[DFT-r2SCAN] elemental silicon, Au_Si–Sb_Si center: pairing energy (Au_Si× + Sb_Si• -> (Au_Si-Sb_Si)•, isolated defects minus complex) = 0.15 eV, pairing energy (Au_Si′ + Sb_Si• -> (Au_Si-Sb_Si)×, isolated defects minus complex) = 0.60 eV
[DFT-HSE06] HfZrO4 [Pc], Al on Hf's site next to Sr on Hf's site, an ordered alloy (remark: the host may rearrange around Al_Hf–Sr_Hf(-1)): pairing energy (Al_Hf′ + Sr_Hf× -> (Al_Hf-Sr_Hf)′, isolated defects minus complex) = 1.48 eV
[DFT-HSE06] 4H-carborundum, Be_Si–O_C center: pairing energy (p-type limit, E_F = E_v, isolated defects minus complex) = 2.03 eV, pairing energy (E_F = E_v + E_g/2, isolated defects minus complex) = 3.51 eV, pairing energy (n-type limit, E_F = E_c, isolated defects minus complex) = 1.68 eV, pairing energy (neutral pair from neutral constituents, isolated defects minus complex) = 6.48 eV
[DFT-HSE06] indium gallium zinc oxide [P2/m], Li_Zn–V_Ga center, compositionally ordered alloy (remark: Li_Zn–v_Ga(-4) can rearrange into a lower defect; Li_Zn–v_Ga(-4) may not be converged; Li_Zn–v_Ga can rearrange into a lower defect; v_Ga can rearrange into a lower defect): pairing energy (Li_Zn′ + V_Ga′′′ -> (Li_Zn-V_Ga)′′′′, isolated defects minus complex) = -1.16 eV
[DFT-r2SCAN] β-gallium sesquioxide [C2/m], In_Ga–O_i center: pairing energy (In_Ga× + O_i• -> (In_Ga-O_i)•, isolated defects minus complex) = -0.03 eV, pairing energy (In_Ga× + O_i× -> (In_Ga-O_i)×, isolated defects minus complex) = 0.00 eV, pairing energy (In_Ga× + O_i′′ -> (In_Ga-O_i)′′, isolated defects minus complex) = 0.39 eV
[DFT-HSE06] m-zirconium(IV) oxide, La_Zr–N_O center (remark: the host may rearrange around La_Zr–N_O(+5); La_Zr–N_O(+5) may not be converged): pairing energy (La_Zr× + N_O••••• -> (La_Zr-N_O)•••••, isolated defects minus complex) = 1.43 eV